Computed values

Li2CdGeS4 (space group Pmn21)
functional: G₀W₀@r2SCAN, before the exciton
calculated band gap by G0W0, before the exciton: 4.09 eV

TiBaO3 (space group Amm2)
functional: G₀W₀@r2SCAN, before the exciton
calculated band gap by G0W0, before the exciton: 4.02 eV